hexagonal GaN(10-10) on AlInN2(110) [wurtzite (10-10)], lattice match 2
functional: r²SCAN+rVV10
work of interfacial separation: 3.77 J/m2
shortest interfacial contact distance: 1.92 angstrom
potential step due to the interface dipole: 0.453 eV

YBiF6 (Fm-3m)
functional: HSE06
calculated E_gap: 6.93 eV

Ti3Ni (Pm-3n)
functional: v2-sregTM
density of states within about 0.4 eV of the Fermi energy: 1.308 states/eV per atom

Hf4GaS8 (F-43m)
functional: HSE12
calculated E_gap: 0.00 eV

KNpH2Cl8 (P-1)
functional: HSE06
calculated smallest direct gap: 2.71 eV

Rb2Mn3O4 (C2/c)
functional: r²SCAN+U
stiffness coefficient c11: 80.2 GPa
stiffness coefficient c12: 29.3 GPa
stiffness coefficient c13: 31.4 GPa
stiffness coefficient c22: 86.3 GPa
stiffness coefficient c23: 43.1 GPa
stiffness coefficient c33: 92.9 GPa

In5AlGa2PAs7 (Pm), -1.5% (100) biaxial strain
functional: PBEsol
mean atomic volume: 25.2 Å^3/atom

P2/c ScTaO4(010) on R-3c Al2O3(01-12)
functional: r²SCAN+rVV10 with HSE06 band edges
valence band offset (ScTaO4 relative to Al2O3): -0.472 eV
conduction band offset (ScTaO4 relative to Al2O3): -2.88 eV

spinel ZnGa2O4, gallium vacancy (V_Ga)
functional: r²SCAN with HSE06 band edges
number of unpaired electrons in the -2 charge state: 1
number of unpaired electrons in the -3 charge state: 0.00

Na2ScMoO4 (P2/m)
functional: r²SCAN
site-averaged Mo spin moment (incl. induced contributions): 2.78 μB

phosphorene on MoSi2N4
functional: r²SCAN+rVV10 with HSE06 band edges
remark: this method failed a lab check: barrier for holes
valence band offset (MoSi2N4 relative to phosphorene): -0.610 eV

CaCu4P2 (R-3m)
functional: HSE06
density of states within about 0.2 eV of the Fermi energy: 0.114 states/eV per atom

Ru(0001)/Sr3V2O8(0001) Schottky contact
functional: r²SCAN+rVV10 with HSE06 band edges
remark: this method failed a lab check: a barrier's change between two metals on one substrate
n-type SBH: 0.921 eV
p-type SBH: 4.31 eV

Ca6As2ON (P4/mmm)
functional: r²SCAN
ε_1 at 633 nm: 3.8
absorptive part ε_2 of the complex permittivity for 633 nm light: 0.39

CaEuH2Cl2 (P4mm)
functional: r²SCAN
magnetization M: 1.17 μB per atom

Mn5CuAl6 (Cmmm)
functional: r²SCAN
remark: metallic, and in good metals electrons carry most of the heat
B/G: 1.35
compressional wave velocity: 6.34 km/s
shear sound velocity: 3.87 km/s
Debye-averaged speed of sound: 4.27 km/s
Debye temp.: 531 K
κ_min: 1.4 W/(m·K)

CsAuTe (Pmma)
functional: r²SCAN+rVV10
rate of change of the band gap with pressure: -48.3 meV/GPa
calculated band-gap deformation potential dE_g/d ln V: 0.81 eV
calculated change in the smallest direct energy gap per unit volumetric strain: 0.81 eV
bulk modulus under hydrostatic loading: 16.7 GPa

CrRh5 (Cmmm)
functional: r²SCAN
stiffness coefficient c44: 187 GPa
stiffness coefficient c55: 196 GPa
stiffness coefficient c66: 184 GPa

In4GaP2As3 (P1), neutral phosphorus vacancy (V_P) (next to 1 Ga and 3 In), 30-atom supercell
functional: r²SCAN+D4
remark: doubtful
net spin magnetic moment per cell: 0.500 μB
largest atomic spin magnetic moment: 0.060 μB

GeSi2O6 (C2/c)
functional: HSE06
calculated smallest direct gap: 6.82 eV
calculated E_gap with SO coupling: 6.63 eV

Cs3K(NO3)2 (P-3m1)
functional: r²SCAN shifted to the HSE06 gap
n(0): 1.62
high-frequency dielectric constant ε_∞: 2.63
optical constant n at 589 nm: 1.65
birefringence in the long-wavelength limit: 0.094
birefringence (λ = 589 nm): 0.092
Abbe number V_d: 20

C12H9BrN4O (P-1)
functional: HSE06
calculated smallest direct gap: 3.15 eV
calculated E_gap with SO coupling: 3.10 eV

Co2ZrSiGe (Cmme), m/n superlattice, m = 2, n = 2
functional: PBEsol
density of states within about 0.4 eV of the Fermi energy: 0.647 states/eV per atom

Sr3Fe2TiO9 (P-3m1)
functional: r²SCAN+U
remark: metallic, and in good metals electrons carry most of the heat
B/G: 1.61
compressional wave velocity: 7.56 km/s
shear sound velocity: 4.41 km/s
Debye-averaged speed of sound: 4.89 km/s
Debye temp.: 643 K
κ_min: 1.8 W/(m·K)

Zr4NiSi (I422)
functional: r²SCAN
bare plasma frequency ω_pl: 2.93 eV
RMS Fermi velocity: 2.58 ×10⁵ m/s
interconnect figure of merit ρλ: 15.8 ×10⁻¹⁶ Ω m²
min. plasma freq.: 2.74 eV
ω_p,max: 3.28 eV
ρ × λ (best axis): 14.0 ×10⁻¹⁶ Ω m²

Mg2NiAs2 (P63/mmc)
functional: r²SCAN
DOS at the Fermi level: 0.59 per eV per atom

CdSiSb2 (I-42d), V substituting for Si, 1 in 8
functional: LDA
remark: doubtful: the moment doesn't fit the electron count, so bands are partly filled on this k-mesh
net spin magnetic moment per cell: 1.248 μB
largest atomic spin magnetic moment: 1.928 μB

Li3Ni4SbO8(10-1) (C2/m)
functional: r²SCAN
valence band maximum below the vacuum level: 4.93 eV

hexagonal WC (P-6m2)
functional: PET-MAD-S 1.6 (machine-learned potential)
wavenumber of the lowest-lying optical phonon at the Brillouin zone centre (negative if imaginary): 566.6 cm⁻¹

Y6Sn2ON (Fm-3m)
functional: r²SCAN
distance between the nearest yttrium and nitrogen atoms: 2.37 angstrom
distance between the nearest yttrium and oxygen atoms: 2.41 angstrom
distance between the nearest yttrium and tin atoms: 3.38 angstrom

La2Rh4IrSb3 (P-4m2)
functional: r²SCAN
heat of formation: -0.78 eV/atom

CuPtPS2 (Cmc21), hole transport
functional: r²SCAN + SOC
remark: The undoped crystal's own electrons and holes change the coefficient by 10 μV/K or more up to 10¹⁹ per cm³ at 300 K, up to 10¹⁹ at 600 K and up to 10²⁰ at 900 K, and the second set's often at heavier doping and lower temperature too. Those values, of which some even have their sign reversed, hang on the gap, and on giving electrons and holes the same relaxation time. r2SCAN usually makes a gap too narrow. HSE06 gives these bands a gap of 0.71 eV
S (900 K, doping 1e+18 cm⁻³): -23 μV/K
S (900 K, doping 1e+19 cm⁻³): -6 μV/K
S (900 K, doping 1e+20 cm⁻³): 106 μV/K
S (900 K, doping 1e+21 cm⁻³): 96 μV/K